First-principles data

With r²SCAN, we obtain for LaCuAl in P6̄2m an energy above hull of 0.0 meV/atom, a cohesive energy of 4.19 eV/atom, a states at Fermi level of 0.51 per eV per atom, an unenhanced Sommerfeld coefficient of 3.57 mJ/(mol K²) and a density of 5.94 g/cm³.
Calculations on WNi₃Pt₄ in I4/mmm with r²SCAN yield an energy above hull of 42 meV/atom, a cohesive energy of 5.75 eV/atom, a states at Fermi level of 0.99 per eV per atom, an unenhanced Sommerfeld coefficient of 18.72 mJ/(mol K²), a density of 17.33 g/cm³ and a formation energy with spin-orbit coupling of -0.162 eV/atom.
Calculations on Ta₂MoSi₆ in C222 with r²SCAN yield an energy above hull of 27 meV/atom, a cohesive energy of 5.94 eV/atom, a states at Fermi level of 0.26 per eV per atom, an unenhanced Sommerfeld coefficient of 5.58 mJ/(mol K²), a density of 8.23 g/cm³ and a formation energy with spin-orbit coupling of -0.434 eV/atom.
Calculations on amorphous 55.6TiO₂·11.1Al₂O₃·33.3TeO₂ with r2SCAN+rVV10 (remark: a learned potential made the glass) yield a vibrational entropy at 300 K of 2.23 k_B per atom and a zero-point energy of 73.9 meV/atom.
With GGA-PBEsol, we obtain for InGa2AlP4 in I-4 a lowest optical phonon at the zone centre (negative if imaginary) of 90.54 cm⁻¹, a mean linear thermal expansion coefficient at 300 K of 4.055 10⁻⁶/K, a mean Grüneisen parameter at 300 K of 0.579, a heat capacity at constant pressure at 300 K of 174.40 J/(mol K) and an entropy at 298.15 K of 211.36 J/(mol K).
With r²SCAN, we obtain for a-Ni₅₀W₂₄Ta₁₄B₁₂ (remark: a learned potential made the glass) a states at Fermi level of 0.72 per eV per atom and a bare Sommerfeld coefficient of 2.0 ×10⁻⁴ k_B/K per atom.
With r²SCAN, we obtain for PtRhO₂ in R3̄m an energy above hull of 4 meV/atom, a cohesive energy of 4.91 eV/atom, a states at Fermi level of 0.09 per eV per atom, an unenhanced Sommerfeld coefficient of 0.88 mJ/(mol K²), a density of 11.54 g/cm³ and a formation energy with spin-orbit coupling of -0.710 eV/atom.
With GGA-PBEsol, we obtain for IrSb in P6₃/mmc a lowest optical phonon at the zone centre (negative if imaginary) of 50.82 cm⁻¹, a mean linear thermal expansion coefficient at 300 K of 9.015 10⁻⁶/K, a thermal expansion coefficient across the c axis at 300 K of 14.13 10⁻⁶/K, a thermal expansion coefficient along the c axis at 300 K of -1.220 10⁻⁶/K, a mean Grüneisen parameter at 300 K of 2.318 and a heat capacity at constant pressure at 300 K of 49.86 J/(mol K).